β-Zn2P2O7, Al_Zn; r2SCAN with HSE06 band edges (remark: further charges may be stable); 0–0 transition energy for hole capture starting from charge state 0: 5.39 eV; reorganization energy for hole capture by the q = 0 defect: 1.67 eV; mean phonon energy ħω for hole capture at q = 0: 64 meV; lower limit on the Huang–Rhys factor for hole capture by a center of charge 0: 26.3; classical barrier ΔEb for non-radiative hole capture in the 0 charge state: 2.06 eV; emission peak energy for radiative hole capture in charge state 0: 3.71 eV